formula  space group  theory  result
CrFKO3  Cc  r2SCAN+rVV10  volume of the unit cell 371.8 Å³; number of atoms in the cell 24
Pt2S2Se4Ti  P3m1  r2SCAN+rVV10  unit cell volume (Z = 1) 187.8 Å³; volume per atom 20.87 Å³
O4PdSc2  P21/c  r²SCAN  volume of the conventional unit cell (14 atoms) 162.1 Å³
CrRh  Pm-3m  MACE-MPA-0 (machine-learned potential)  unit cell volume 28.16 Å³; number of formula units Z 1
Al6O12W  R-3  r²SCAN  unit-cell volume (hexagonal axes, 57 atoms) 506.2 Å³
Hg3LiPd2Y6  I4mm  MACE-MPA-0 (machine-learned potential)  unit-cell volume (24 atoms) 582.4 Å³
CaMn4O8  Cm  r2SCAN+U  unit-cell volume 287.6 Å³; number of formula units Z 2; volume per atom 11.06 Å³
Bi2Sn2O7  Cc  r²SCAN  unit cell volume (Z = 8) 1236 Å³